Simulation summary

formula & symmetry & theory & result \\
\hline
tetragonal thallium mercury tin selenide (Tl2HgSnSe4) & I-42m, no. 121 & r²SCAN+rVV10 & Tl 6s orbital occupancy per atom 1.9; thallium 6s band centre (filled states only, valence band top at zero) -4.72 eV; Tl 6p orbital occupancy per atom 1.0; Hg 5d orbital occupancy per atom 10; mercury 5d band centre (filled states only, valence band top at zero) -6.82 eV; Sn 5s orbital occupancy per atom 1.3 \\
NiUO4 & Imma & r²SCAN+U & O 2p orbital occupancy per atom 4.6; oxygen 2p band centre (filled states only, valence band top at zero) -2.66 eV \\